Calculated properties

r2SCAN-L gives NbCu2Al (P63/mmc) (remark: doubtful: it includes the strain energy of another functional's geometry) a ΔH_f of -0.1 eV/atom.
r2SCAN predicts that tetragonal potassium tetrahydroborate (P4₂/nmc) has a √⟨u²⟩ per Cartesian component for K at 298 K of 0.155 angstrom, a √⟨u²⟩ per Cartesian component for B at 298 K of 0.152 angstrom and a √⟨u²⟩ per Cartesian component for H at 298 K of 0.215 angstrom.